First-principles data

DFT-r2SCAN gives a neutral missing Sr atom (v_Sr) in Ruddlesden–Popper Sr4Ru3O10 in #64 (Wyckoff 8d, x = 0.3, y = 0, z = 0, strontium-rich growth) a defect formation energy of 5.47 eV.

DFT-HSE06 predicts that neutral antisite Ge on the Hf sublattice (Ge_Hf) in HfTiGe in #139 (30-atom cell, μ_i = μ_i(pure element)) (remark: doubtful: it includes the strain energy of another functional's geometry) has a defect formation energy of 3.07 eV.

r2SCAN+SOC predicts that neutral antisite In on the Ag sublattice (In_Ag) in La3RhAg2In3 in #157 (27-atom cell, μ_i = μ_i(pure element)) (remark: doubtful: it includes the strain energy of another functional's geometry) has a defect formation energy of -0.53 eV.

r2SCAN+D3(BJ)-ATM gives neutral antisite Ga on the Ag sublattice (Ga_Ag) in Ag3GaBi3S8 in #166 (30-atom cell, μ_i = μ_i(pure element)) a defect formation energy of -1.13 eV.

DFT-r2SCAN gives neutral antisite Cu on the Al sublattice (Cu_Al) in CaCu2Al in #194 (32-atom cell, μ_i = μ_i(pure element)) (remark: doubtful) a defect formation energy of 0.89 eV.

r2SCAN+SOC gives a neutral Sn vacancy (site 1 of 6) in Sn3Si2 in Cm (30-atom cell, Si-rich) (remark: doubtful: it includes the strain energy of another functional's geometry) a defect formation energy of 1.68 eV.

rVV10 predicts that neutral antisite Sc on the Hf sublattice (Sc_Hf) (site 1 of 2) in ScHf3Te8 in #12 (24-atom cell, μ_i = μ_i(pure element)) (remark: doubtful: a label or description may not fit the structure that was computed) has a defect formation energy of -0.42 eV.

DFT (LDA) predicts that a neutral missing Si atom (v_Si) (site 6 of 6) in SnSi3C2Ge2 in #6 (32-atom cell, μ_i = μ_i(pure element)) (remark: doubtful: it includes the strain energy of another functional's geometry) has a defect formation energy of 2.89 eV.

PET-OMat-S (machine-learned potential) gives neutral antisite Ru on the Ti sublattice (Ru_Ti) in Ti2Ru3IrAl2 in #123 (32-atom cell, μ_i = μ_i(pure element)) a defect formation energy of 2.64 eV.

MACE-MPA-0 (machine-learned potential) gives a neutral missing Ni atom (v_Ni) (next to 2 Co, 4 Fe and 6 Ni) in Fe3Co2Pt3Ni4 in #6 (24-atom cell, μ_i = μ_i(pure element)) a defect formation energy of 1.85 eV.

SCAN gives neutral antisite Sb on the As sublattice (Sb_As) (next to 3 Ga and 1 In) in InGa3As3Sb in #6 (32-atom cell, μ_i = μ_i(pure element)) (remark: doubtful: it includes the strain energy of another functional's geometry) a defect formation energy of 0.34 eV.

PET-OMAD-S (machine-learned potential) predicts that a neutral missing Si atom (v_Si) (next to 4 Si, 2 Ti and 2 Zr) in ZrTiCu2Si4 in #99 (32-atom cell, μ_i = μ_i(pure element)) has a defect formation energy of 2.33 eV.

DFT (LDA) predicts that a neutral Ca-on-Ga antisite in CaV2Ga4 in I4/mmm (28-atom cell, from the pure elements) (remark: doubtful: it includes the strain energy of another functional's geometry) has a defect formation energy of 2.48 eV.

r2SCAN+rVV10 predicts that a neutral missing B atom (v_B) in Rb3BAs2 in #15 (μ_B at the B-rich limit) has a defect formation energy of 0.68 eV.

PET-OMat-S (machine-learned potential) predicts that a neutral missing Hg atom (v_Hg) in MgHgS2 in #122 (40-atom cell, μ_i = μ_i(pure element)) has a defect formation energy of 2.89 eV.

rev-vdW-DF2 gives a neutral missing Nb atom (v_Nb) (site 3 of 3) in TaNb3N4 in #38 (24-atom cell, μ_i = μ_i(pure element)) (remark: doubtful: it includes the strain energy of another functional's geometry) a defect formation energy of 3.52 eV.

r2SCAN+D3(BJ)-ATM predicts that a neutral missing P atom (v_P) (site 5 of 6) in In3GaAl2P6 in #8 (36-atom cell, μ_i = μ_i(pure element)) has a defect formation energy of 3.07 eV.

DFT-PBEsol gives a neutral missing Hf atom (v_Hf) in Mg3Hf2 in #166 (supercell size: 35 atoms, chemical potential limit: Mg-rich) a defect formation energy of 2.44 eV.

OFR2 predicts that a neutral As vacancy (site 3 of 3) in Ca2Pt3CuAs4 in P-4m2 (30-atom cell, from the pure elements) (remark: doubtful: it includes the strain energy of another functional's geometry) has a defect formation energy of 2.45 eV.

DFT-HSE06 predicts that neutral antisite Zr on the Sb sublattice (Zr_Sb) (4-fold site) in Zr3Pt4Sb4 in #121 (33-atom cell, μ_i = μ_i(pure element)) (remark: doubtful: it includes the strain energy of another functional's geometry) has a defect formation energy of 2.13 eV.

DFT-r2SCAN gives a neutral missing O atom (v_O) in HfZr3O8 in #121 (μ_O at the O-rich limit) a defect formation energy of 6.21 eV.

SevenNet-0 (machine-learned potential) predicts that a neutral missing Ti atom (v_Ti) (14-fold site) in ScTi4Rh5 in #123 (40-atom cell, μ_i = μ_i(pure element)) has a defect formation energy of 1.34 eV.

DFT (LDA) gives neutral antisite Ga on the N sublattice (Ga_N) (next to 1 B) in Ga2BN3 in #44 (30-atom cell, μ_i = μ_i(pure element)) (remark: doubtful: it includes the strain energy of another functional's geometry) a defect formation energy of 6.87 eV.

MACE-MPA-0 (machine-learned potential) gives neutral interstitial S (S_i) in Ba3Nb2S7 in #139 (24-atom cell, μ_i = μ_i(pure element)) a defect formation energy of 0.46 eV.

DFT-HSE06 gives neutral antisite Mg on the Pt sublattice (Mg_Pt) in Mg2Pt6B in #225 (36-atom cell, μ_i = μ_i(pure element)) (remark: doubtful: it includes the strain energy of another functional's geometry) a defect formation energy of -1.00 eV.

DFT-r2SCAN gives a neutral Si vacancy in AlSiCN in P3m1 (Si-rich) a defect formation energy of 8.52 eV.

PET-MAD-S 1.6 (machine-learned potential) gives neutral antisite Ge on the Si sublattice (Ge_Si) (next to 4 Ge) in SiGe in #146 (supercell size: 32 atoms, chemical potential limit: Ge-rich) a defect formation energy of 0.35 eV.

DFT-r2SCAN gives a neutral C interstitial in MgIn5Se8 in I-4m2 (28-atom cell, from the pure elements) a defect formation energy of 3.80 eV.

SevenNet-l3i5 (machine-learned potential) gives a neutral missing Ga atom (v_Ga) (site 3 of 3) in Sc2RhGa8 in #65 (33-atom cell, μ_i = μ_i(pure element)) a defect formation energy of 1.21 eV.

HSE06+D3(BJ) predicts that a neutral missing Se atom (v_Se) (site 2 of 5) in HfPt4Se10 in #164 (45-atom cell, μ_i = μ_i(pure element)) (remark: doubtful: it includes the strain energy of another functional's geometry) has a defect formation energy of 2.51 eV.

DFT-HSE06 predicts that a neutral missing Ge atom (v_Ge) (site 4 of 6) in SnGe6Se3Te4 in #8 (42-atom cell, μ_i = μ_i(pure element)) (remark: doubtful: it includes the strain energy of another functional's geometry) has a defect formation energy of 0.28 eV.

DFT-PBEsol predicts that a neutral Pt vacancy (next to 1 Al, 2 Ge, 4 Pt and 4 Sc) in Sc2Pt4AlGe in Amm2 (24-atom cell, from the pure elements) has a defect formation energy of 2.23 eV.